## B20 CoSi
vdW-DF3-opt2 results
magnetic moment: 0.00 μB/formula unit

## Mg$_3$Mo$_7$O$_{24}$ (P-1, triclinic)
r²SCAN+U results
magnetic moment: 0.00 μB/formula unit

## NaNbN$_2$ (R-3m, rhombohedral)
r²SCAN results
magnetic moment: 0.00 μB/formula unit

## NpRh$_2$Ge$_2$ (I4/mmm, tetragonal)
r²SCAN+SOC results
magnetic moment: 4.13 μB/formula unit

## Zn$_8$P$_8$TeSe$_8$S$_{15}$ (P1, triclinic)
r²SCAN+D4 results
magnetic moment: 0.00 μB/formula unit

## Zr$_2$CAs (P6$_3$/mmc, hexagonal)
r²SCAN results
magnetic moment: 0.00 μB/formula unit

## CdSnSbP (I212121)
r²SCAN results
magnetic moment: 0.00 μB/formula unit

## MgMnVF$_6$ (P4$_2$nm, tetragonal)
r²SCAN+U results
magnetic moment: 2.00 μB/formula unit

## Sb$_2$S$_3$ (Pnma, orthorhombic)
HSE06+D3 results
magnetic moment: 0.00 μB/formula unit

## SrMg$_9$Ga$_3$ (C2/m, monoclinic)
r²SCAN results
magnetic moment: 0.00 μB/formula unit

## Sr2(NO3)(OH)3 (P-62m)
r²SCAN+rVV10 results
magnetic moment: 0.00 μB/formula unit

## Sc$_7$In$_{24}$SbS$_{48}$ (R3, rhombohedral)
r²SCANh results
magnetic moment: 0.00 μB/formula unit

## UOI4 (I4/m)
r²SCAN+D4 results
magnetic moment: 0.00 μB/formula unit

## TaAl (R-3m)
r²SCAN results
magnetic moment: 0.00 μB/formula unit

## Co$_2$Zn$_2$Al (I4/mmm, tetragonal)
r²SCAN+rVV10 results
magnetic moment: 0.00 μB/formula unit

## Mn$_4$OF$_6$ (Ccce, orthorhombic)
r²SCAN results
magnetic moment: 0.00 μB/formula unit

## MgMn$_4$S$_3$Se$_2$ (R3m, rhombohedral)
HSE12 results
remark: not the ground state
magnetic moment: 20.0 μB/formula unit

## Mn$_3$Fe$_6$CoNi$_5$ (Cm, monoclinic)
PBEsol results
remark: doubtful; another spin order may be lower
magnetic moment: 9.61 μB/formula unit

## CrSb$_2$F$_{12}$ (P-1, triclinic)
r²SCAN+rVV10 results
magnetic moment: 4.00 μB/formula unit

## K$_2$LuInBr$_6$ (Pc, monoclinic)
r²SCAN+rVV10 results
magnetic moment: 0.00 μB/formula unit

## AlZr$_6$N$_4$ (Cmcm, orthorhombic)
r²SCAN results
magnetic moment: 0.00 μB/formula unit

## rock-salt CrN (Fm-3m)
r²SCAN+rVV10 results
magnetic moment: 0.00 μB/formula unit

## KZnBe$_3$AsTe$_3$ (P3m1, trigonal)
r²SCAN results
magnetic moment: 0.00 μB/formula unit

## W$_3$VSe$_8$ (P3m1, trigonal)
PBE results
remark: another spin order may be lower
magnetic moment: 0.83 μB/formula unit